DFT results

Within DFT-r2SCAN, tetragonal CaCo$_4$Sn$_4$Ge$_2$ [I-42m, No. 121] is found to have a total spin magnetic moment with spin-orbit coupling of 0.15 μB per formula unit. orthorhombic La$_2$YIr [Pnma, No. 62] was studied in DFT-r2SCAN, where its total spin magnetic moment with spin-orbit coupling equals 0.40 μB per formula unit. Within DFT-r2SCAN, Ca3Y2Sb3O14 [C2/m] is found to have a total spin magnetic moment with spin-orbit coupling of 1.00 μB per formula unit. orthorhombic In$_{10}$IrS$_{10}$ [Pbam, No. 55] was studied in r²SCAN+rVV10, where its total spin magnetic moment with spin-orbit coupling equals 0.95 μB per formula unit.